Computed values

r2SCAN gives ordered Mg₀.₅Hg₀.₅S (Cm) a high-frequency edge of the phonon DOS of 388 1/cm, an ω_LO,max at Γ of 388 1/cm, a mean vibrational frequency of 196 1/cm, a Θ_D from the first moment of the phonon DOS of 376 K, a width of the widest forbidden frequency range between phonon bands of 27 1/cm and a vibrational zero-point energy of 36.5 meV/atom.

r2SCAN+U predicts that Mg30NiFeO32 (P4/mmm) has a high-frequency edge of the phonon DOS of 696 1/cm, an ω_LO,max at Γ of 695 1/cm, a mean vibrational frequency of 395 1/cm, a Θ_D from the first moment of the phonon DOS of 758 K, a width of the widest forbidden frequency range between phonon bands of 0 1/cm and a vibrational zero-point energy of 73.5 meV/atom.

r2SCAN+U gives VSrO₃ (P2₁/m) a high-frequency edge of the phonon DOS of 877 1/cm, an ω_LO,max at Γ of 865 1/cm, a mean vibrational frequency of 345 1/cm, a Θ_D from the first moment of the phonon DOS of 661 K, a width of the widest forbidden frequency range between phonon bands of 22 1/cm and a vibrational zero-point energy of 64.1 meV/atom.

r2SCAN+rVV10 gives Zn2TeSe (P3m1) a high-frequency edge of the phonon DOS of 239 1/cm, an ω_LO,max at Γ of 239 1/cm, a mean vibrational frequency of 140 1/cm, a Θ_D from the first moment of the phonon DOS of 268 K, a width of the widest forbidden frequency range between phonon bands of 0 1/cm and a vibrational zero-point energy of 26.0 meV/atom.

r2SCAN gives Hf₂N₂S (Immm) a high-frequency edge of the phonon DOS of 793 1/cm, an ω_LO,max at Γ of 725 1/cm, a mean vibrational frequency of 329 1/cm, a Θ_D from the first moment of the phonon DOS of 631 K, a width of the widest forbidden frequency range between phonon bands of 10 1/cm and a vibrational zero-point energy of 61.2 meV/atom.

r2SCAN gives Ca2Mg2GeSi (P4mm) (remark: may be too low, without LO-TO splitting) a high-frequency edge of the phonon DOS of 330 1/cm.

r2SCAN gives AlInO₃ (R3̄) a high-frequency edge of the phonon DOS of 748 1/cm, an ω_LO,max at Γ of 748 1/cm, a mean vibrational frequency of 404 1/cm, a Θ_D from the first moment of the phonon DOS of 775 K, a width of the widest forbidden frequency range between phonon bands of 0 1/cm and a vibrational zero-point energy of 75.1 meV/atom.

r2SCAN predicts that LiSr2(CN2)Br3 (Fd-3m) has a high-frequency edge of the phonon DOS of 2144 1/cm, a mean vibrational frequency of 298 1/cm, a Θ_D from the first moment of the phonon DOS of 573 K, a width of the widest forbidden frequency range between phonon bands of 748 1/cm, a vibrational zero-point energy of 55.5 meV/atom and a mass-specific isochoric heat capacity at 298 K of 0.411 J/g·K.

r2SCAN gives ordered CuGaSe₁.₅S₀.₅ (C2) a high-frequency edge of the phonon DOS of 349 1/cm, an ω_LO,max at Γ of 349 1/cm, a mean vibrational frequency of 170 1/cm, a Θ_D from the first moment of the phonon DOS of 327 K, a width of the widest forbidden frequency range between phonon bands of 28 1/cm and a vibrational zero-point energy of 31.7 meV/atom.

r2SCAN predicts that CuTb₃SiS₇ (P6₃) has a high-frequency edge of the phonon DOS of 574 1/cm, an ω_LO,max at Γ of 574 1/cm, a mean vibrational frequency of 221 1/cm, a Θ_D from the first moment of the phonon DOS of 424 K, a width of the widest forbidden frequency range between phonon bands of 96 1/cm and a vibrational zero-point energy of 41.1 meV/atom.

r2SCAN+U gives NbCoSr₄O₈ (Cmmm) a high-frequency edge of the phonon DOS of 846 1/cm, a mean vibrational frequency of 317 1/cm, a Θ_D from the first moment of the phonon DOS of 608 K, a width of the widest forbidden frequency range between phonon bands of 21 1/cm, a vibrational zero-point energy of 58.9 meV/atom and a mass-specific isochoric heat capacity at 298 K of 0.446 J/g·K.

r2SCAN gives AgScSeS (Cm) a high-frequency edge of the phonon DOS of 344 1/cm, an ω_LO,max at Γ of 344 1/cm, a mean vibrational frequency of 156 1/cm, a Θ_D from the first moment of the phonon DOS of 299 K, a width of the widest forbidden frequency range between phonon bands of 0 1/cm and a vibrational zero-point energy of 29.0 meV/atom.

r2SCAN+U predicts that AlMnSiO₅ (Pnnm) has a high-frequency edge of the phonon DOS of 1056 1/cm, a mean vibrational frequency of 490 1/cm, a Θ_D from the first moment of the phonon DOS of 939 K, a width of the widest forbidden frequency range between phonon bands of 91 1/cm, a vibrational zero-point energy of 91.1 meV/atom and a mass-specific isochoric heat capacity at 298 K of 0.677 J/g·K.

r2SCAN gives Ta₃TiC₄ (Pm3̄m) a high-frequency edge of the phonon DOS of 720 1/cm, a mean vibrational frequency of 389 1/cm, a Θ_D from the first moment of the phonon DOS of 746 K, a width of the widest forbidden frequency range between phonon bands of 241 1/cm, a vibrational zero-point energy of 72.3 meV/atom and a mass-specific isochoric heat capacity at 298 K of 0.227 J/g·K.

r2SCAN gives InMg₂SbN₄ (Pmn2₁) a high-frequency edge of the phonon DOS of 736 1/cm, an ω_LO,max at Γ of 736 1/cm, a mean vibrational frequency of 390 1/cm, a Θ_D from the first moment of the phonon DOS of 749 K, a width of the widest forbidden frequency range between phonon bands of 83 1/cm and a vibrational zero-point energy of 72.6 meV/atom.

r2SCAN gives Zr₇Ba₂O₁₆ (R3̄) a high-frequency edge of the phonon DOS of 761 1/cm, a mean vibrational frequency of 342 1/cm, a Θ_D from the first moment of the phonon DOS of 656 K, a width of the widest forbidden frequency range between phonon bands of 26 1/cm, a vibrational zero-point energy of 63.6 meV/atom and a mass-specific isochoric heat capacity at 298 K of 0.417 J/g·K.

r2SCAN+rVV10 gives CrCu₂Te₄ (I4̄2m) a high-frequency edge of the phonon DOS of 286 1/cm, a mean vibrational frequency of 131 1/cm, a Θ_D from the first moment of the phonon DOS of 251 K, a width of the widest forbidden frequency range between phonon bands of 63 1/cm, a vibrational zero-point energy of 24.4 meV/atom and a mass-specific isochoric heat capacity at 298 K of 0.242 J/g·K.

r2SCAN gives RuCuF₅ (Imm2) (remark: has imaginary modes; may be too low, without LO-TO splitting) a high-frequency edge of the phonon DOS of 656 1/cm.

r2SCAN gives V₅Rb₃O₁₄ (P31m) a high-frequency edge of the phonon DOS of 1056 1/cm, an ω_LO,max at Γ of 1055 1/cm, a mean vibrational frequency of 367 1/cm, a Θ_D from the first moment of the phonon DOS of 705 K, a width of the widest forbidden frequency range between phonon bands of 115 1/cm and a vibrational zero-point energy of 68.3 meV/atom.

r2SCAN predicts that PdIn (Pm-3m) has a high-frequency edge of the phonon DOS of 169 1/cm, a mean vibrational frequency of 103 1/cm, a Θ_D from the first moment of the phonon DOS of 198 K, a width of the widest forbidden frequency range between phonon bands of 0 1/cm, a vibrational zero-point energy of 19.2 meV/atom and a mass-specific isochoric heat capacity at 298 K of 0.220 J/g·K.

r2SCAN predicts that Zr3Cu4Si6 (I4/mmm) has a high-frequency edge of the phonon DOS of 509 1/cm, a mean vibrational frequency of 234 1/cm, a Θ_D from the first moment of the phonon DOS of 449 K, a width of the widest forbidden frequency range between phonon bands of 115 1/cm, a vibrational zero-point energy of 43.5 meV/atom and a mass-specific isochoric heat capacity at 298 K of 0.414 J/g·K.

r2SCAN+rVV10 gives ordered Hg₀.₅Cd₀.₅Te (Pnma) a high-frequency edge of the phonon DOS of 182 1/cm, a mean vibrational frequency of 87 1/cm, a Θ_D from the first moment of the phonon DOS of 168 K, a width of the widest forbidden frequency range between phonon bands of 16 1/cm, a vibrational zero-point energy of 16.3 meV/atom and a mass-specific isochoric heat capacity at 298 K of 0.172 J/g·K.

r2SCAN+rVV10 gives CrPt₂Se₆ (C2/m) a high-frequency edge of the phonon DOS of 256 1/cm, a mean vibrational frequency of 161 1/cm, a Θ_D from the first moment of the phonon DOS of 309 K, a width of the widest forbidden frequency range between phonon bands of 9 1/cm, a vibrational zero-point energy of 29.9 meV/atom and a mass-specific isochoric heat capacity at 298 K of 0.232 J/g·K.

r2SCAN+U gives CrBiCa₂O₆ (Cmc2₁) a high-frequency edge of the phonon DOS of 875 1/cm, an ω_LO,max at Γ of 875 1/cm, a mean vibrational frequency of 331 1/cm, a Θ_D from the first moment of the phonon DOS of 635 K, a width of the widest forbidden frequency range between phonon bands of 150 1/cm and a vibrational zero-point energy of 61.6 meV/atom.

r2SCAN predicts that sodium metathioborate (R3̄c) has a high-frequency edge of the phonon DOS of 968 1/cm, a mean vibrational frequency of 315 1/cm, a Θ_D from the first moment of the phonon DOS of 604 K, a width of the widest forbidden frequency range between phonon bands of 320 1/cm, a vibrational zero-point energy of 58.5 meV/atom and a mass-specific isochoric heat capacity at 298 K of 0.811 J/g·K.

r2SCAN predicts that SnBa₂OF₆ (Cc) has a high-frequency edge of the phonon DOS of 831 1/cm, an ω_LO,max at Γ of 831 1/cm, a mean vibrational frequency of 239 1/cm, a Θ_D from the first moment of the phonon DOS of 459 K, a width of the widest forbidden frequency range between phonon bands of 257 1/cm and a vibrational zero-point energy of 44.5 meV/atom.

r2SCAN gives Al₆C₃N₂ (R3̄m) (remark: may be too low, without LO-TO splitting) a high-frequency edge of the phonon DOS of 906 1/cm.

r2SCAN predicts that Ag₂Y (I4/mmm) has a high-frequency edge of the phonon DOS of 182 1/cm, a mean vibrational frequency of 107 1/cm, a Θ_D from the first moment of the phonon DOS of 205 K, a width of the widest forbidden frequency range between phonon bands of 0 1/cm, a vibrational zero-point energy of 19.9 meV/atom and a mass-specific isochoric heat capacity at 298 K of 0.240 J/g·K.

r2SCAN predicts that TiCaTeO₆ (P312) has a high-frequency edge of the phonon DOS of 747 1/cm, an ω_LO,max at Γ of 747 1/cm, a mean vibrational frequency of 391 1/cm, a Θ_D from the first moment of the phonon DOS of 751 K, a width of the widest forbidden frequency range between phonon bands of 34 1/cm and a vibrational zero-point energy of 72.8 meV/atom.

r2SCAN predicts that NiAs-type NiBi (P63/mmc) has a high-frequency edge of the phonon DOS of 212 1/cm, a mean vibrational frequency of 117 1/cm, a Θ_D from the first moment of the phonon DOS of 225 K, a width of the widest forbidden frequency range between phonon bands of 0 1/cm, a vibrational zero-point energy of 21.8 meV/atom and a mass-specific isochoric heat capacity at 298 K of 0.181 J/g·K.

r2SCAN+rVV10 gives CuN₄H₁₂I₄ (C2/m) a high-frequency edge of the phonon DOS of 3486 1/cm and an ω_LO,max at Γ of 3486 1/cm.

r2SCAN gives RhMn₂Se₄ (Cm) a high-frequency edge of the phonon DOS of 243 1/cm, a mean vibrational frequency of 149 1/cm, a Θ_D from the first moment of the phonon DOS of 285 K, a width of the widest forbidden frequency range between phonon bands of 0 1/cm, a vibrational zero-point energy of 27.6 meV/atom and a mass-specific isochoric heat capacity at 298 K of 0.315 J/g·K.